Computed values

According to rVV10, LuSbBr6 (C2) (remark: without LO-TO splitting) has a highest zone-center phonon frequency of 181 cm⁻¹.
According to DFT (r2SCAN), Ca2BiO2(AsO4) (Cmc2_1) (remark: without LO-TO splitting) has a highest zone-center phonon frequency of 826 cm⁻¹.
According to hybrid DFT (HSE06), Cu3VS3Se (R3m) (remark: without LO-TO splitting) has a highest zone-center phonon frequency of 458 cm⁻¹.
According to DFT (r2SCAN), Zr2InN MAX phase (remark: without LO-TO splitting) has a highest zone-center phonon frequency of 507 cm⁻¹.
According to r²SCAN+D3(BJ), SiHBr3 (P6_3) (remark: without LO-TO splitting) has a highest zone-center phonon frequency of 2316 cm⁻¹.
According to hybrid DFT (HSE06), MgHg3Te4 (P-4m2) (remark: without LO-TO splitting) has a highest zone-center phonon frequency of 260 cm⁻¹.
At the hybrid DFT (HSE06) level, BaB2O4 (R3c) (remark: without LO-TO splitting) shows a highest zone-center phonon frequency of 1565 cm⁻¹.
At the r²SCAN+U+rVV10 level, RbNiBr3 (P6_3/mmc) (remark: without LO-TO splitting) shows a highest zone-center phonon frequency of 226 cm⁻¹.
According to DFT (PBEsol), delafossite YCuO2 (R-3m) (+2% biaxial strain in the (11-20) plane, other dimensions held) (remark: without LO-TO splitting) has a highest zone-center phonon frequency of 633 cm⁻¹.
At the hybrid DFT (HSE06) level, chalcopyrite CuInTe2 (remark: without LO-TO splitting) shows a highest zone-center phonon frequency of 172 cm⁻¹.
At the hybrid DFT (HSE06) level, CaIrSn (P4/nmm) (at 6 GPa) (remark: without LO-TO splitting) shows a highest zone-center phonon frequency of 237 cm⁻¹.
According to DFT (PBEsol), Ca2Ta2O7 (P-1) (remark: without LO-TO splitting) has a highest zone-center phonon frequency of 870 cm⁻¹.
Measurements on Ti2O3 (R-3c) find a highest zone-centre phonon of 567 cm⁻¹ (298 K, Eg mode, Raman). According to r²SCAN+U, Ti2O3 (P-1) (remark: has imaginary modes; without LO-TO splitting) has a highest zone-center phonon frequency of 627 cm⁻¹.
At the DFT (PBEsol) level, UV2 (Fd-3m) (remark: without LO-TO splitting) shows a highest zone-center phonon frequency of 347 cm⁻¹.
According to DFT (PBEsol), ordered AlW0.5Mo0.5 (Fm-3m) (remark: without LO-TO splitting) has a highest zone-center phonon frequency of 324 cm⁻¹.
At the DFT (r2SCAN) level, FeSi-type RuGe (-3% uniaxial strain along [001]) (remark: without LO-TO splitting) shows a highest zone-center phonon frequency of 304 cm⁻¹.
At the PET-MAD-S 1.6 (machine-learned potential) level, Tl2At3 (I4_1/amd) (remark: without LO-TO splitting) shows a highest zone-center phonon frequency of 108 cm⁻¹.
At the DFT (r2SCAN) level, AuAsTe4 (C2/m) (+1.5% uniaxial strain along [100]) (remark: without LO-TO splitting) shows a highest zone-center phonon frequency of 149 cm⁻¹.
At the DFT (r2SCAN) level, Fe2Ni3Pt (P4/mmm) (remark: without LO-TO splitting) shows a highest zone-center phonon frequency of 286 cm⁻¹.
At the hybrid DFT (HSE06) level, SrCu2Sn2 (C2/m) (remark: without LO-TO splitting) shows a highest zone-center phonon frequency of 200 cm⁻¹.
According to DFT (r2SCAN), BaCu(SeO3)2 (Pmn21) (remark: without LO-TO splitting) has a highest zone-center phonon frequency of 837 cm⁻¹.
According to PET-MAD-S 1.6+D3(BJ) (machine-learned potential), Mg6S5 (C2/m) (remark: without LO-TO splitting) has a highest zone-center phonon frequency of 360 cm⁻¹.
At the MACE-MPA-0 (machine-learned potential) level, VTi2SiC4 (P3m1) (on the lattice of TaTi2SiC4) (remark: without LO-TO splitting) shows a highest zone-center phonon frequency of 627 cm⁻¹.
According to MACE-MPA-0 (machine-learned potential), TaNb5 (Cmmm) (remark: without LO-TO splitting) has a highest zone-center phonon frequency of 180 cm⁻¹.